DFT results

1. CsMnO2 in Cmcm: r2SCAN+rVV10 crystallographic density D<sub>x</sub> 4.22 g/cm³, decomposition energy ΔE<sub>d</sub> (compound minus competing phases) 55 meV atom⁻¹, atomisation energy per atom 4.43 eV/atom
2. Sr<sub>2</sub>LiNI<sub>2</sub> in P-3m1: r²SCAN crystallographic density D<sub>x</sub> 4.65 g/cm³, decomposition energy ΔE<sub>d</sub> (compound minus competing phases) 24 meV atom⁻¹, atomisation energy per atom 3.40 eV/atom
3. Co<sub>2</sub>AsO<sub>6</sub> in P4<sub>2</sub>/mnm: GGA-PBE crystallographic density D<sub>x</sub> 5.86 g/cm³, decomposition energy ΔE<sub>d</sub> (compound minus competing phases) 1 meV atom⁻¹, atomisation energy per atom 4.54 eV/atom, density of states at the Fermi level 0.39 per eV per atom
4. SnCuF<sub>6</sub> in P-1: GGA-PBE crystallographic density D<sub>x</sub> 4.19 g/cm³, decomposition energy ΔE<sub>d</sub> (compound minus competing phases) -44 meV atom⁻¹, atomisation energy per atom 3.79 eV/atom
5. Se<sub>4</sub>O<sub>12</sub> in I-4: r2SCAN+D4 crystallographic density D<sub>x</sub> 3.39 g/cm³, decomposition energy ΔE<sub>d</sub> (compound minus competing phases) 181 meV atom⁻¹ [experiment: Se4O12 (tetragonal, P-421c): density 3.44 g/cm³ (298 K)]
6. PbZr<sub>3</sub>Hf<sub>2</sub>Sb<sub>3</sub> in Cmcm: r2SCAN+rVV10 crystallographic density D<sub>x</sub> 10.09 g/cm³, atomisation energy per atom 5.38 eV/atom, density of states at the Fermi level 0.57 per eV per atom
7. Na2WO4 in C2/c: GGA-PBE crystallographic density D<sub>x</sub> 5.06 g/cm³, decomposition energy ΔE<sub>d</sub> (compound minus competing phases) 75 meV atom⁻¹, atomisation energy per atom 5.39 eV/atom
8. Ca2GaSi3 in P3m1: r²SCAN crystallographic density D<sub>x</sub> 3.08 g/cm³, decomposition energy ΔE<sub>d</sub> (compound minus competing phases) 40 meV atom⁻¹, atomisation energy per atom 3.94 eV/atom, density of states at the Fermi level 0.28 per eV per atom
9. Bi<sub>2</sub>Mg<sub>2</sub>Sr in P-3m1: r²SCAN crystallographic density D<sub>x</sub> 5.75 g/cm³, decomposition energy ΔE<sub>d</sub> (compound minus competing phases) -106 meV atom⁻¹, atomisation energy per atom 2.71 eV/atom
10. KCuZnTe2 in I-4m2: r²SCAN crystallographic density D<sub>x</sub> 5.13 g/cm³, decomposition energy ΔE<sub>d</sub> (compound minus competing phases) 37 meV atom⁻¹, atomisation energy per atom 2.78 eV/atom [experiment: KCuZnTe2 (tetragonal, I4/mmm): density 5.172 g/cm³ (calculated from X-ray cell)]
11. (POBr3)2(Br2) in P-1: r2SCAN+rVV10 crystallographic density D<sub>x</sub> 3.42 g/cm³, decomposition energy ΔE<sub>d</sub> (compound minus competing phases) 42 meV atom⁻¹, atomisation energy per atom 2.73 eV/atom
12. CrCo<sub>3</sub>Li<sub>4</sub>O<sub>8</sub> in P-3m1: r2SCAN+U crystallographic density D<sub>x</sub> 4.86 g/cm³, decomposition energy ΔE<sub>d</sub> (compound minus competing phases) 32 meV atom⁻¹
13. NiBaTeO<sub>6</sub> in P312: r2SCAN+U crystallographic density D<sub>x</sub> 5.40 g/cm³, decomposition energy ΔE<sub>d</sub> (compound minus competing phases) 5 meV atom⁻¹
14. TiKF<sub>5</sub> in C2/c: r²SCAN crystallographic density D<sub>x</sub> 2.43 g/cm³, atomisation energy per atom 4.97 eV/atom
15. Cs3GaF6 in C2/m: r²SCAN crystallographic density D<sub>x</sub> 4.68 g/cm³, atomisation energy per atom 4.06 eV/atom
16. cristobalite-type PON in I2<sub>1</sub>2<sub>1</sub>2<sub>1</sub>: r²SCAN crystallographic density D<sub>x</sub> 2.72 g/cm³, decomposition energy ΔE<sub>d</sub> (compound minus competing phases) -56 meV atom⁻¹, atomisation energy per atom 4.96 eV/atom
17. Mo2ReAlSi5 in Fmm2: r²SCAN crystallographic density D<sub>x</sub> 7.52 g/cm³, decomposition energy ΔE<sub>d</sub> (compound minus competing phases) 17 meV atom⁻¹, atomisation energy per atom 5.55 eV/atom, density of states at the Fermi level 0.07 per eV per atom
18. Co2CrO6 in P-31m: r²SCAN crystallographic density D<sub>x</sub> 4.77 g/cm³, atomisation energy per atom 4.63 eV/atom, density of states at the Fermi level 0.576 per eV per atom
19. Sn<sub>2</sub>Ni<sub>2</sub>Ac in P4/nmm: r²SCAN crystallographic density D<sub>x</sub> 9.06 g/cm³, decomposition energy ΔE<sub>d</sub> (compound minus competing phases) -3 meV atom⁻¹, atomisation energy per atom 4.40 eV/atom, density of states at the Fermi level 0.65 per eV per atom
20. Sr<sub>2</sub>N in R-3m: r2SCAN+rVV10 crystallographic density D<sub>x</sub> 3.57 g/cm³, decomposition energy ΔE<sub>d</sub> (compound minus competing phases) -92 meV atom⁻¹, atomisation energy per atom 3.62 eV/atom, density of states at the Fermi level 0.29 per eV per atom
21. AgBaO<sub>2</sub> in P4/mmm: r²SCAN crystallographic density D<sub>x</sub> 6.24 g/cm³, decomposition energy ΔE<sub>d</sub> (compound minus competing phases) 102 meV atom⁻¹, atomisation energy per atom 4.17 eV/atom, density of states at the Fermi level 0.51 per eV per atom
22. YAsOSe<sub>2</sub> in P2/c: r²SCAN crystallographic density D<sub>x</sub> 5.09 g/cm³, atomisation energy per atom 4.75 eV/atom
23. Si<sub>3</sub>As<sub>2</sub>P in P2/m: r²SCAN crystallographic density D<sub>x</sub> 2.65 g/cm³, atomisation energy per atom 3.97 eV/atom
24. YTc2Si2 in I4/mmm: r²SCAN crystallographic density D<sub>x</sub> 6.64 g/cm³, decomposition energy ΔE<sub>d</sub> (compound minus competing phases) 54 meV atom⁻¹, atomisation energy per atom 5.85 eV/atom, density of states at the Fermi level 0.88 per eV per atom
25. Cu<sub>3</sub>K<sub>2</sub>F<sub>11</sub> in Immm: r²SCAN crystallographic density D<sub>x</sub> 3.70 g/cm³, atomisation energy per atom 3.45 eV/atom
26. TlSr in Pm-3m: LDA crystallographic density D<sub>x</sub> 7.86 g/cm³, density of states at the Fermi level 0.55 per eV per atom
27. Rb2HgF4 in Fd-3m: r²SCAN crystallographic density D<sub>x</sub> 4.75 g/cm³, decomposition energy ΔE<sub>d</sub> (compound minus competing phases) 100 meV atom⁻¹, atomisation energy per atom 3.06 eV/atom
28. SbOCl9 in R3: r2SCAN+D4 crystallographic density D<sub>x</sub> 2.59 g/cm³, decomposition energy ΔE<sub>d</sub> (compound minus competing phases) 166 meV atom⁻¹
29. MgCa<sub>3</sub>S<sub>4</sub> in Pm-3m: GGA-PBEsol crystallographic density D<sub>x</sub> 2.657 g/cm³, average nearest-neighbor distance 2.772 Å, unit cell dimension a 5.545 Å, Ca–neighbour distance averaged over the 6 closest atoms 2.772 Å, Mg–neighbour distance averaged over the 6 closest atoms 2.772 Å
30. Pb<sub>2</sub>CO<sub>6</sub>Se in R3: r2SCAN+rVV10 crystallographic density D<sub>x</sub> 6.89 g/cm³, atomisation energy per atom 4.66 eV/atom
31. TlCsTe in F-43m: GGA-PBE crystallographic density D<sub>x</sub> 3.72 g/cm³, decomposition energy ΔE<sub>d</sub> (compound minus competing phases) 74 meV atom⁻¹, atomisation energy per atom 2.31 eV/atom
32. ordered Fe<sub>2</sub>As<sub>0.5</sub>P<sub>0.5</sub> in Pm: r²SCAN crystallographic density D<sub>x</sub> 7.37 g/cm³, decomposition energy ΔE<sub>d</sub> (compound minus competing phases) 70 meV atom⁻¹, atomisation energy per atom 4.29 eV/atom, density of states at the Fermi level 0.41 per eV per atom